Computed values

* RuBe2 in P63/mmc: DFT (r2SCAN) total spin moment per formula unit 0.32 μB